Computed values

| Compound | Symmetry | Theory | Result |
|---|---|---|---|
| Zr5GaSb3 | P63/mcm | r2SCAN | (ρλ)_max (worst transport axis) 40.9 ×10⁻¹⁶ Ω m² |
| SnRu₆Sc₅ | Cmmm | r2SCAN | (ρλ)_max (worst transport axis) 11.8 ×10⁻¹⁶ Ω m² |
| AlFeRh₂ | P4/mmm | r2SCAN | (ρλ)_max (worst transport axis) 29.2 ×10⁻¹⁶ Ω m²; degree of transport spin polarisation 44 % |
| BaCa2Si2 | P21/m | r2SCAN | (ρλ)_max (worst transport axis) 363 ×10⁻¹⁶ Ω m² |